Task: estimate the r2SCAN result for Na5NpO6 in C2/m.
Answer: Pugh's ductility index (B/G) 1.55, v_l 4.81 km/s, transverse sound velocity 2.83 km/s, mean sound velocity v_m 3.14 km/s, Debye temp. 399 K and κ_ph,min 1.1 W/(m·K)

Task: estimate the r2SCAN result for Ca2Pd4Ga3Ge in P-4m2 (remark: metallic, and in good metals electrons carry most of the heat).
Answer: Pugh's ductility index (B/G) 6.44, v_l 3.67 km/s, transverse sound velocity 1.32 km/s, mean sound velocity v_m 1.50 km/s, Debye temp. 168 K and κ_ph,min 0.50 W/(m·K)